First-principles data

| Compound | Space group | Case | Functional | Result |
|---|---|---|---|---|
| Eu2Cu3Ag6In8 | R-3m, rhombohedral | - | r²SCAN, harmonic | ω_upper/ω_lower of the lowest phonon gap (r2SCAN, 1 if none) 1; zero-point energy (ZPE) calculated with r2SCAN 18.4 meV per atom; r2SCAN phonon entropy S_ph(298 K) 864 J/(mol K) |
| TlAlAs2 | I-42d | - | r²SCAN, harmonic | ω_upper/ω_lower of the lowest phonon gap (r2SCAN, 1 if none) 1.49; zero-point energy (ZPE) calculated with r2SCAN 32.8 meV per atom; r2SCAN phonon entropy S_ph(298 K) 143.6 J/(mol K) |
| Sc6TeO12 | R-3, rhombohedral | - | r²SCAN, harmonic | ω_upper/ω_lower of the lowest phonon gap (r2SCAN, 1 if none) 1.02; zero-point energy (ZPE) calculated with r2SCAN 71.9 meV per atom; r2SCAN phonon entropy S_ph(298 K) 310 J/(mol K) |
| Nb2PSe2 | P63/mmc, hexagonal | - | r²SCAN+rVV10, harmonic | ω_upper/ω_lower of the lowest phonon gap (r2SCAN, 1 if none) 1.12; zero-point energy (ZPE) calculated with r2SCAN 38.7 meV per atom; r2SCAN phonon entropy S_ph(298 K) 141.5 J/(mol K) |
| LaGa2 | P6/mmm, hexagonal | element: Ga | r²SCAN, harmonic | ω_upper/ω_lower of the lowest phonon gap (r2SCAN, 1 if none) 1; zero-point energy (ZPE) calculated with r2SCAN 23.8 meV per atom; r2SCAN phonon entropy S_ph(298 K) 120.6 J/(mol K); Ga phonon band center from r2SCAN 143 1/cm; mean force constant of Ga (r2SCAN) 103 N/m; 1D u_rms(Ga) at 0 K (r2SCAN) 0.0469 Å |
| Tl2Ti2O5 | C2/m, monoclinic | - | r²SCAN, harmonic | ω_upper/ω_lower of the lowest phonon gap (r2SCAN, 1 if none) 1.04; zero-point energy (ZPE) calculated with r2SCAN 55.6 meV per atom; r2SCAN phonon entropy S_ph(298 K) 263.7 J/(mol K) |
| FeCuAl | P4/nmm | - | r²SCAN, harmonic | ω_upper/ω_lower of the lowest phonon gap (r2SCAN, 1 if none) 1; zero-point energy (ZPE) calculated with r2SCAN 39.9 meV per atom; r2SCAN phonon entropy S_ph(298 K) 82.8 J/(mol K) |
| NbF4 | I4/mmm, tetragonal | - | harmonic phonons (r²SCAN+rVV10, with PBEsol+U's Born charges) | ω_upper/ω_lower of the lowest phonon gap (r2SCAN, 1 if none) 1.5; zero-point energy (ZPE) calculated with r2SCAN 52.8 meV per atom; r2SCAN phonon entropy S_ph(298 K) 129.5 J/(mol K); C_v (r2SCAN, harmonic, T = 298 K) 103.0 J/(mol K) |
| La3BiThO4Te | P4mm, tetragonal | - | r²SCAN, harmonic | ω_upper/ω_lower of the lowest phonon gap (r2SCAN, 1 if none) 1.16; zero-point energy (ZPE) calculated with r2SCAN 38.9 meV per atom; r2SCAN phonon entropy S_ph(298 K) 323 J/(mol K) |
| BaSiTeO6 | P312 | - | r²SCAN+rVV10, harmonic | ω_upper/ω_lower of the lowest phonon gap (r2SCAN, 1 if none) 1.08; zero-point energy (ZPE) calculated with r2SCAN 79.5 meV per atom; r2SCAN phonon entropy S_ph(298 K) 153.9 J/(mol K) |
| CaNi6Si4 | P-6m2, hexagonal | element: Ni | r²SCAN, harmonic | ω_upper/ω_lower of the lowest phonon gap (r2SCAN, 1 if none) 1.04; zero-point energy (ZPE) calculated with r2SCAN 45.6 meV per atom; r2SCAN phonon entropy S_ph(298 K) 267 J/(mol K); Ni phonon band center from r2SCAN 198 1/cm; mean force constant of Ni (r2SCAN) 152 N/m; 1D u_rms(Ni) at 0 K (r2SCAN) 0.0405 Å |
| MgAgSb | I-4c2, tetragonal | - | r²SCAN, harmonic | ω_upper/ω_lower of the lowest phonon gap (r2SCAN, 1 if none) 1.09; zero-point energy (ZPE) calculated with r2SCAN 22.6 meV per atom; r2SCAN phonon entropy S_ph(298 K) 126.3 J/(mol K) |